[DFT (r2SCAN)] praseodymium thorium sulfide Pr2ThS5 in Pnma: bulk elastic modulus = 75 GPa
[an estimate of Ce³⁺'s light (r2SCAN+U ΔSCF and a learned potential's force constants)] orthorhombic perovskite lanthanum yttriate, site: Y: predicted Stokes shift ΔS of the Ce³⁺ activator = 0.33 eV, est. emission FWHM per band (Ce³⁺ doublet, 300 K) = 246 meV
[hybrid DFT (HSE06)] Sc-Ni-Ga compound ScNiGa2 in Cmcm, (010) face, 14.2 Å thick film: computed electronic band gap = 0.00 eV
[r2SCAN+U] bismuth manganese iridium oxide BiMnIrO6 in P42nm, at a temperature of 600 K (remark: metallic, and in good metals electrons carry most of the heat; the lattice part leaves out scattering by electrons, so may be too high): lattice thermal conductivity κL of an individual 100 nm crystallite along the a axis = 1.9 W/mK, phonon thermal conductivity in the b direction inside one 100 nm grain = 1.9 W/mK, κL along c in a single 100 nm grain = 1.5 W/mK
[DFT (PBEsol)] ordered W0.5Mo0.5Ru in P4/mmm: Debye temperature from elastic constants = 430.9 K
[r2SCAN+U] Ce2Br2Cl3 in C2/m: net spin moment = 0.00 μB/atom
[r2SCAN+rVV10] ScInSnI6 in P312: in-plane (ab) electron effective mass = 7.9 m_e, conduction-band effective mass along c = 2.0 m_e
[DFT (r2SCAN)] rhodium telluride Rh7Te in Fm-3m: L* = 89, CIELAB a* = 0.00, CIE 1976 b* coordinate = 2, C*ab = 2
[hybrid DFT (HSE06)] O60Al40 glass, substitutional sulfur on the oxygen site (S_O), mean across sites (remark: this method failed its lab check; a learned potential made the glass): ε(+1/+2) − Ev = 1.99 eV, Ec − ε(+1/+2) = 3.47 eV, ε(0/+1) − Ev = 1.34 eV, Ec − ε(0/+1) = 4.12 eV, ε(0/+2) − Ev = 1.67 eV, Ec − ε(0/+2) = 3.80 eV
[DFT (r2SCAN)] V-Fe-Co-Pt compound VFeCoPt in Pmmm: bulk elastic modulus = 185 GPa
[r2SCAN+rVV10] barium yttrium sulfide BaYS2 in R-3m: elastic stiffness constant C11 = 119 GPa, elastic stiffness constant C12 = 32.9 GPa, elastic stiffness constant C13 = 53.8 GPa, elastic stiffness constant C33 = 118 GPa, elastic stiffness constant C44 = 61.0 GPa, elastic stiffness constant C14 = 22.1 GPa
[r2SCAN+rVV10] lanthanum tin bismuth telluride La8SnBi3Te4 in R-3m: La-5d N(EF) per eV per La atom = 0.62, La-4f N(EF) per eV per La atom = 0.11, Sn-5s N(EF) per eV per Sn atom = 0.002, Sn-5p N(EF) per eV per Sn atom = 0.14, Bi-6s N(EF) per eV per Bi atom = 0.002, Bi-6p N(EF) per eV per Bi atom = 0.091